Simulation summary

According to r2SCAN+SOC, AgMnOSe (#129) has a magnetocrystalline anisotropy energy per unit volume of 0.62 MJ/m³ and a magnetic anisotropy energy (MAE) of 0.29 meV per magnetic atom.
According to r2SCAN+SOC, Y2Mn2Ge2C (#12) has a magnetocrystalline anisotropy energy per unit volume of 0.065 MJ/m³ and a magnetic anisotropy energy (MAE) of 0.025 meV per magnetic atom.
At the r2SCAN+SOC level, Cr4MnAl (#123) shows a magnetocrystalline anisotropy energy per unit volume of 0.30 MJ/m³, a magnetic anisotropy energy (MAE) of 0.031 meV per magnetic atom, a magnetic hardness parameter κ of 1.09, a theoretical limit of the magnetic energy product (BH)_max of 63 kJ/m³ and a μ₀M_spin of 0.56 T.
At the r2SCAN+SOC level, FePd2Pt3 (#65) shows a magnetocrystalline anisotropy energy per unit volume of 5.33 MJ/m³, a magnetic anisotropy energy (MAE) of 2.9 meV per magnetic atom, an anisotropy field B_a of 20 T, a magnetic hardness parameter κ of 3.84, a theoretical limit of the magnetic energy product (BH)_max of 90 kJ/m³ and a μ₀M_spin of 0.67 T.
At the r2SCAN+SOC level, Fe3GaN (#166) shows a magnetocrystalline anisotropy energy per unit volume of 1.07 MJ/m³ and a magnetic anisotropy energy (MAE) of 0.12 meV per magnetic atom.
According to r2SCAN+SOC, Fe3C (R-3c) has a magnetocrystalline anisotropy energy per unit volume of 1.08 MJ/m³, a magnetic anisotropy energy (MAE) of 0.091 meV per magnetic atom, an anisotropy field B_a of 1.4 T, a magnetic hardness parameter κ of 0.59, a theoretical limit of the magnetic energy product (BH)_max of 788 kJ/m³ and a μ₀M_spin of 1.99 T. In experiments on Fe3C (Pnma), the saturation magnetisation is 1.495 T. In experiments on Fe3C (cementite, Pnma), the magnetic anisotropy constant is 0.334 MJ/m³ (magnetocrystalline anisotropy energy).
At the r2SCAN+SOC level, CaMnSnO4 (Imma) shows a magnetocrystalline anisotropy energy per unit volume of 0.073 MJ/m³ and a magnetic anisotropy energy (MAE) of 0.043 meV per magnetic atom.
According to r2SCAN+SOC, Co2Ni5Pt (#71) has a magnetocrystalline anisotropy energy per unit volume of 2.26 MJ/m³, an anisotropy field B_a of 5.7 T, a magnetic hardness parameter κ of 1.69, a theoretical limit of the magnetic energy product (BH)_max of 197 kJ/m³ and a μ₀M_spin of 0.99 T.
According to r2SCAN+SOC, Hf6Co5Ni (#71) has a magnetocrystalline anisotropy energy per unit volume of 0.24 MJ/m³, a magnetic anisotropy energy (MAE) of 0.057 meV per magnetic atom and a μ₀M_spin of 0.25 T.
At the r2SCAN+SOC level, NiPt9In2 (#123) shows a magnetocrystalline anisotropy energy per unit volume of 0.13 MJ/m³ and a magnetic anisotropy energy (MAE) of 0.16 meV per magnetic atom.
At the r2SCAN+SOC level, LaScNi10 (#47) shows a magnetocrystalline anisotropy energy per unit volume of 0.25 MJ/m³, an anisotropy field B_a of 2.3 T, a magnetic hardness parameter κ of 2.10, a theoretical limit of the magnetic energy product (BH)_max of 14 kJ/m³ and a μ₀M_spin of 0.27 T.
At the r2SCAN+SOC level, Ca2FeCoB2 (#115) shows a magnetocrystalline anisotropy energy per unit volume of -0.15 MJ/m³.
At the r2SCAN+SOC level, La2CoGe (#11) shows a magnetocrystalline anisotropy energy per unit volume of 0.68 MJ/m³ and a magnetic anisotropy energy (MAE) of 0.44 meV per magnetic atom.
At the r2SCAN+SOC level, In3V2F9 (#167) shows a magnetocrystalline anisotropy energy per unit volume of -0.14 MJ/m³ and a magnetic anisotropy energy (MAE) of -0.11 meV per magnetic atom.
At the r2SCAN+SOC level, Sc2CrF8 (#12) shows a magnetocrystalline anisotropy energy per unit volume of 0.17 MJ/m³, a magnetic anisotropy energy (MAE) of 0.15 meV per magnetic atom, an anisotropy field B_a of 1.3 T, a magnetic hardness parameter κ of 1.39, a theoretical limit of the magnetic energy product (BH)_max of 22 kJ/m³ and a μ₀M_spin of 0.33 T.
According to r2SCAN+SOC, Co2Pd3Pt (#12) has a magnetocrystalline anisotropy energy per unit volume of 4.12 MJ/m³, an anisotropy field B_a of 13 T, a magnetic hardness parameter κ of 2.94, a theoretical limit of the magnetic energy product (BH)_max of 119 kJ/m³ and a μ₀M_spin of 0.77 T.
According to r2SCAN+SOC, Sc3Zr3FeSb2 (#189) has a magnetocrystalline anisotropy energy per unit volume of -0.30 MJ/m³, a magnetic anisotropy energy (MAE) of -0.37 meV per magnetic atom and a μ₀M_spin of 0.18 T.
According to r2SCAN+SOC, CsCrP2OS6 (#5) has a magnetocrystalline anisotropy energy per unit volume of 0.051 MJ/m³, a magnetic anisotropy energy (MAE) of 0.088 meV per magnetic atom and a μ₀M_spin of 0.13 T.
At the r2SCAN+SOC level, RbCr3S3 (P63/m) shows a magnetocrystalline anisotropy energy per unit volume of -0.32 MJ/m³ and a magnetic anisotropy energy (MAE) of -0.10 meV per magnetic atom.
At the r2SCAN+SOC level, VFePdPt (#119) shows a magnetocrystalline anisotropy energy per unit volume of -6.38 MJ/m³, a magnetic anisotropy energy (MAE) of -1.1 meV per magnetic atom and a μ₀M_spin of 0.25 T.
According to r2SCAN+SOC, MnHfF6 (Fm-3m) has a magnetocrystalline anisotropy energy per unit volume of -0.058 MJ/m³ and a magnetic anisotropy energy (MAE) of -0.051 meV per magnetic atom.
According to r2SCAN+SOC, Cr2Rh5Ge (Pbam) has a magnetocrystalline anisotropy energy per unit volume of 0.13 MJ/m³, a magnetic hardness parameter κ of 0.89, a theoretical limit of the magnetic energy product (BH)_max of 42 kJ/m³ and a μ₀M_spin of 0.46 T.